First-principles data

Ca2SiS4 [Pnma], S vacancy, site 8d at 0.17 0.54 0.27 by r²SCAN with HSE06 band edges (remark: further charges may be stable) -> emission bandwidth at 300 K for electron capture by a center of charge +1 0.60 eV
La<sub>2</sub>Ir<sub>5</sub>B<sub>4</sub> [No. 69] by DFT (r2SCAN) -> ρλ along the worst axis 51.3 ×10⁻¹⁶ Ω m²